Computed values

According to PBEsol, Cs2SO4 (Pnma) has a cell volume (28 atoms) of 555.2 Å³.
According to r2SCAN, BeAl₂O₄ (Pmma) has a cell volume (Z = 8) of 456.4 Å³.
At the PBEsol level, WCo₂ (Fd3̄m) shows a unit cell volume (Z = 8) of 278.5 Å³.
At the r²SCAN+U level, Li2CoTiO4 (C2) shows a volume of the unit cell of 143.7 Å³ and a number of formula units Z of 2.
At the HISS level, R-Nb₂O₅ shows a conventional cell volume (Z = 2) of 191.9 Å³.
At the rSCAN level, AlSe (Fm3̄m) shows a unit cell volume (Z = 4) of 160.2 Å³.
According to r2SCAN, Cr₃NiB₆ (Amm2) has a unit cell volume (Z = 2) of 159.6 Å³.
At the PET-OMat-S (machine-learned potential) level, Pd₂Pt₄Ge₃ (Amm2) shows a conventional cell volume of 284.5 Å³ and a number of atoms in the cell of 18.
According to r2SCAN, Na₂LiCuAl₄Si₂ (I4/mmm) has a volume of the conventional unit cell of 354.8 Å³ and a number of atoms in the cell of 20.
According to PBEsol, ZrTaCN (P4/mmm) has a cell volume of 45.55 Å³ and a number of formula units Z of 1.
At the r²SCAN+rVV10 level, VB (Pnma) shows a conventional cell volume of 71.64 Å³ and a number of atoms in the cell of 8.
According to LDA, Ge₃C (P3m1) has a cell volume V (Z = 1) of 66.40 Å³.
According to r2SCAN, A-site-ordered perovskite CaCu₃Cr₄O₁₂ has a unit cell volume of 376.0 Å³ and a number of formula units Z of 2.
According to PBEsol, PtAuGe₈ (C222) has a cell volume of 361.4 Å³, a number of atoms in the cell of 20 and a volume per atom of 18.07 Å³.
According to PBE, SnGeO₄ (I4₁md) has a cell volume V of 269.3 Å³ and a number of atoms in the cell of 24.
According to PET-OMat-S (machine-learned potential), NiCo₂S₄ (C2/m) has a unit cell volume (14 atoms) of 197.4 Å³ and a volume per atom of 14.10 Å³.
According to r²SCAN+rVV10, ZrSnPt₂Se₈ (Pm) has a unit cell volume (Z = 1) of 287.9 Å³.
According to MACE-MPA-0 (machine-learned potential), Ba3In2O3Te3 (Imm2) has a unit cell volume (22 atoms) of 666.0 Å³ and a volume per atom of 30.27 Å³.
At the PET-OMat-S (machine-learned potential) level, ε-Fe shows a unit cell volume (2 atoms) of 20.41 Å³.
At the r2SCAN level, CsRb₂PO₄ (I4̄2m) shows a unit cell volume of 328.8 Å³ and a number of atoms in the cell of 16.
At the PBE level, 2H-CuScO₂ shows a cell volume (Z = 2) of 104.9 Å³ and a volume per atom of 13.11 Å³.
According to r2SCAN, Mo2NiPt3 (Pmmm) has a unit cell volume of 173.0 Å³ and a number of atoms in the cell of 12.
According to r²SCAN+U, Na3AgFe2O6 (P-3m1) has a cell volume V (12 atoms) of 132.7 Å³.
At the r²SCAN+D4 level, La₃AlC₃ (Pmma) shows a conventional cell volume of 304.6 Å³ and a number of atoms in the cell of 14.
According to HSEsol, Mo₂BC (Cmcm) has a volume of the conventional unit cell (16 atoms) of 159.8 Å³ and a volume per atom of 9.990 Å³.
At the r²SCAN+rVV10 level, TiBe (Pm-3m) shows a unit cell volume of 24.98 Å³ and a number of atoms in the cell of 2.
At the HISS+SOC level, BaAg₂GeS₂Te₂ (C2) shows a cell volume (16 atoms) of 455.5 Å³.
At the r²SCAN+rVV10 level, Ca₂Ta₂O₇ (P1̄) shows a unit cell volume of 321.9 Å³, a number of atoms in the cell of 22 and a volume per atom of 14.63 Å³.
According to r2SCAN, Sc₃RhPdPtGa₃ (P6̄) has a unit cell volume (Z = 1) of 152.6 Å³.
According to PBEsol, PbHg₄SeTe₄ (R3m) has a unit cell volume (hexagonal axes) of 1064 Å³, a number of atoms in the cell of 30 and a volume per atom of 35.47 Å³.
According to r²SCAN0, CaTi₂O₅ (C2) has a unit cell volume of 559.6 Å³ and a number of formula units Z of 6.
At the r²SCAN+rVV10 level, Lu₂Al (I4/mcm) shows a volume of the unit cell of 303.6 Å³ and a number of formula units Z of 4.